DFT results

* orthorhombic PdFeAs4 in Fdd2: r²SCAN+rVV10 net moment per formula unit 0.00 μB
* monoclinic LuCI in C2/m: r²SCAN+rVV10 net moment per formula unit 0.00 μB
* orthorhombic Ir2CaO5 in Cmc2_1: DFT (r2SCAN) (remark: the magnetic order is undecided) net moment per formula unit 0.00 μB
* tetragonal ZnFe3 in I4/mmm: DFT-PBEsol (remark: another spin order may be lower) net moment per formula unit 6.91 μB
* Li9B3Sb2 in Immm: DFT-PBEsol net moment per formula unit 0.00 μB
* hexagonal cadmium telluride: r²SCAN+rVV10 net moment per formula unit 0.00 μB
* tetragonal Ni4NbTi5 in P4/mmm: DFT (r2SCAN) net moment per formula unit 0.00 μB
* monoclinic Ti4CaSr3O12 in Pm: DFT (r2SCAN) net moment per formula unit 0.00 μB